First-principles data

[SCAN] tetragonal NbN (space group I41md): cell volume = 86.53 Å³, number of atoms in the cell = 8, volume per atom = 10.82 Å³
[r2SCAN meta-GGA] tetragonal Ag3Zn4 (space group I4/mmm): cell volume = 214.6 Å³, number of formula units Z = 2, volume per atom = 15.33 Å³
[MACE-MPA-0 (machine-learned potential)] ZrVW2N2 (space group Amm2): cell volume (12 atoms) = 154.6 Å³
[r2SCAN+rVV10] rhombohedral OsPbCl6 (space group R-3): cell volume (hexagonal axes) = 604.8 Å³, number of formula units Z = 3
[DFT (PBE)] trigonal SiGe (space group P-3m1): cell volume (4 atoms) = 88.23 Å³
[PET-OMAD-S (machine-learned potential)] Re9C2N (space group P-62m): cell volume = 145.8 Å³, number of formula units Z = 1
[HSE06 hybrid DFT] rhombohedral SnPb4Se5 (space group R-3m): cell volume (hexagonal axes) = 866.4 Å³, number of formula units Z = 3
[r2SCAN+U] rhombohedral NiCaLi2F6 (space group R3): cell volume (hexagonal axes) = 333.9 Å³, number of atoms in the cell = 30, volume per atom = 11.13 Å³